C2H8CdCl3N in P2_1/c by r²SCAN+rVV10 -> shear modulus of elasticity 6.1 GPa, Young's modulus 16.4 GPa, negative ratio of transverse to axial strain 0.34, crystal density 2.41 g/cm³, bulk modulus −V(∂P/∂V) 15.8 GPa, universal anisotropy index A^U 2.5
TlNi(CO3)2 in R-3 by r²SCAN+U -> electron effective mass 2.80 m0